Compound & Space group & Functional & Result \\
\hline
monoclinic MgZnBi$_4$O$_{12}$ & Pm & MACE-MPA-0 (machine-learned potential) & unit cell volume 253.3 Å³; number of atoms in the cell 18; volume per atom 14.07 Å³ \\
orthorhombic LiCoN & Pnma & DFT-r2SCAN & unit cell volume (Z = 4) 120.8 Å³ \\
tetragonal AgAlGeO$_4$ & I-4 & MACE-MPA-0 (machine-learned potential) & unit cell volume (42 atoms) 633.0 Å³; volume per atom 15.07 Å³ \\
orthorhombic BaSrAu$_2$Ga$_2$Sn$_4$ & Amm2 & DFT-r2SCAN & unit cell volume 515.6 Å³; number of formula units Z 2 \\
trigonal MgZnSeS & P3m1 & DFT-r2SCAN & conventional cell volume (4 atoms) 91.20 Å³; volume per atom 22.80 Å³ \\
tetragonal Be$_2$SnPbAs$_4$ & I-4 & optPBE-vdW & conventional cell volume 379.0 Å³; number of formula units Z 2; volume per atom 23.69 Å³ \\
orthorhombic NaNpO$_4$ & Cmmm & DFT-r2SCAN & cell volume V (12 atoms) 170.9 Å³ \\
monoclinic InGaAs$_2$ & Cm & MACE-MPA-0 (machine-learned potential) & unit cell volume 640.7 Å³; number of atoms in the cell 24; volume per atom 26.69 Å³ \\